{"compound": "C15 HfZn2", "space_group": "Fd-3m", "method": "derived from the RPA on formation and cohesion (on r2SCAN's orbitals)", "formation energy of a compound per Zn atom by the RPA [eV]": -0.26}